First-principles data

With v2-sregTM, we obtain for SrAg2AuGa4 (space group I4/mmm) (+3.6% uniaxial strain along [001]) a density of states within about 0.4 eV of the Fermi level of 0.390 states/eV per atom.

Calculations on the Ca-Mg-Ga compound Ca₅MgGa₄ (space group P4/mmm, #123) with DFT (r2SCAN) yield an interband ε2 (0.5 eV) of 41, an interband ε2 (0.75 eV) of 38, an interband ε2 (1 eV) of 23, an interband ε2 (1.25 eV) of 18, an interband ε2 (1.5 eV) of 17 and an interband ε2 (2 eV) of 8.7.

Calculations on free carriers (electrons) in stannite SnMgCu₂Se₄ with HSE06+SOC yield a highest power factor over relaxation time (with a coefficient of at least 100 microvolt per K, 300 K) of 1.4 ×10¹⁰ W/(m K² s), a highest power factor over relaxation time (with a coefficient of at least 100 microvolt per K, 600 K) of 3.7 ×10¹⁰ W/(m K² s) and a highest power factor over relaxation time (with a coefficient of at least 100 microvolt per K, 900 K) of 13 ×10¹⁰ W/(m K² s).

With r2SCAN+rVV10, we obtain for the In₂Ag₂Se₃S (001) surface (space group C2, #5) (Ag-terminated, with Se beneath, from the bulk band edges) a surface electron affinity of 5.05 eV.